Computed values

## Nd2TiVO6 [P2/c]
r2SCAN meta-GGA results
unit cell volume: 962.4 Å³
number of formula units Z: 8

## W3Ta [Pm-3n]
EAM (force field) results
volume of the unit cell: 133.6 Å³
number of formula units Z: 2

## Sm5As2O10Cl [C2/m]
r2SCAN meta-GGA results
conventional cell volume (36 atoms): 552.2 Å³

## C2H8FN4O4P [Cc]
r2SCAN+D3(BJ) results
unit cell volume: 726.9 Å³
number of atoms in the cell: 80